{"formula": "VTaCSe₂", "sg": "No. 156", "xc": "PBEsol+DMFT", "γ [mJ/(mol K²)]": 2.930}
{"formula": "Sc₃NiAl₃Si₂", "sg": "No. 189", "xc": "DFT (r2SCAN)", "energy above the ground-state hull [meV atom⁻¹]": 0.0, "energy of cohesion [eV/atom]": 4.86, "Fermi-level density of states [per eV per atom]": 0.40, "bare electronic specific heat coefficient γ [mJ/(mol K²)]": 8.55, "D_calc [g/cm3]": 3.71}
{"formula": "non-crystalline Se-Sb (47 at.% Sb, balance Se)", "xc": "r²SCAN+rVV10", "remark": "a learned potential made the glass", "vibrational entropy S_vib at 300 K [k_B per atom]": 5.47, "ZPVE [meV atom⁻¹]": 21.2}
{"formula": "AgPdO2", "sg": "Pmmm", "case": "on the lattice of AgCuO2", "xc": "PBEsol+DMFT", "γ [mJ/(mol K²)]": 2.948}
{"formula": "VTeS", "sg": "P3m1", "xc": "r²SCAN+rVV10", "energy above the ground-state hull [meV atom⁻¹]": 144, "energy of cohesion [eV/atom]": 4.27, "Fermi-level density of states [per eV per atom]": 0.31, "bare electronic specific heat coefficient γ [mJ/(mol K²)]": 2.16, "D_calc [g/cm3]": 5.27, "SOC-corrected formation energy [eV/atom]": -0.763}
{"formula": "Sr₆GaRu₂O₁₂", "sg": "No. 12", "xc": "DFT (r2SCAN)", "energy above the ground-state hull [meV atom⁻¹]": 1, "energy of cohesion [eV/atom]": 5.35, "Fermi-level density of states [per eV per atom]": 0.25, "bare electronic specific heat coefficient γ [mJ/(mol K²)]": 12.4, "D_calc [g/cm3]": 5.72}
{"formula": "Ti₃GaO", "sg": "No. 63", "xc": "DFT (r2SCAN)", "energy above the ground-state hull [meV atom⁻¹]": 0.0, "energy of cohesion [eV/atom]": 5.40, "Fermi-level density of states [per eV per atom]": 0.65, "bare electronic specific heat coefficient γ [mJ/(mol K²)]": 7.70, "D_calc [g/cm3]": 5.67}
{"formula": "Ca₅RhAg₄", "sg": "No. 123", "xc": "DFT (r2SCAN)", "energy above the ground-state hull [meV atom⁻¹]": 37, "energy of cohesion [eV/atom]": 3.02, "Fermi-level density of states [per eV per atom]": 0.62, "bare electronic specific heat coefficient γ [mJ/(mol K²)]": 14.5, "D_calc [g/cm3]": 5.13}
{"formula": "Bi₁₂NbO₂₀", "sg": "No. 197", "xc": "DFT (r2SCAN)", "constant-volume heat capacity (Cv, 50 K) [J/(mol K)]": 228, "constant-volume heat capacity (Cv, 100 K) [J/(mol K)]": 406, "constant-volume heat capacity (Cv, 200 K) [J/(mol K)]": 607, "constant-volume heat capacity (Cv, 298 K) [J/(mol K)]": 700, "constant-volume heat capacity (Cv, 600 K) [J/(mol K)]": 785, "constant-volume heat capacity (Cv, 1000 K) [J/(mol K)]": 808}
{"formula": "La2PdCu3P4", "sg": "P-4m2", "xc": "DFT (r2SCAN)", "energy above the ground-state hull [meV atom⁻¹]": 31, "energy of cohesion [eV/atom]": 4.59, "Fermi-level density of states [per eV per atom]": 0.30, "bare electronic specific heat coefficient γ [mJ/(mol K²)]": 7.2, "D_calc [g/cm3]": 6.81}
{"formula": "BaGaN", "sg": "Cmcm", "xc": "DFT (r2SCAN)", "energy above the ground-state hull [meV atom⁻¹]": 42, "energy of cohesion [eV/atom]": 3.86, "Fermi-level density of states [per eV per atom]": 0.23, "bare electronic specific heat coefficient γ [mJ/(mol K²)]": 1.62, "D_calc [g/cm3]": 5.39}
{"formula": "HfMgTi₂Bi₂", "sg": "No. 107", "xc": "PBEsol+DMFT", "γ [mJ/(mol K²)]": 9.030}